At the DFT (r2SCAN) level, Al2La6Ge in P-62m, No. 189 shows a shear modulus G of 16.3 GPa, an E of 43.1 GPa, a negative ratio of transverse to axial strain of 0.33, a density of 5.58 g/cm³, a bulk modulus of 41.3 GPa and a universal anisotropy of 0.08.
At the r2SCAN+rVV10 level, VO3 in C2/m shows a shear modulus G of 20.5 GPa, an E of 52.2 GPa, a negative ratio of transverse to axial strain of 0.28, a density of 3.02 g/cm³, a bulk modulus of 12.6 GPa and a universal anisotropy of 12.
According to DFT (r2SCAN), MnLaN2 in Pmmn, No. 59 has a shear modulus G of 93.3 GPa, an E of 235 GPa, a negative ratio of transverse to axial strain of 0.26, a density of 6.86 g/cm³, a bulk modulus of 160 GPa and a universal anisotropy of 0.40.
According to DFT (r2SCAN), Al2Ba4NaB8O18Cl3 in P4_2nm, No. 102 has a shear modulus G of 37.3 GPa, an E of 93.3 GPa, a negative ratio of transverse to axial strain of 0.25, a density of 3.66 g/cm³, a bulk modulus of 62.1 GPa and a universal anisotropy of 0.89.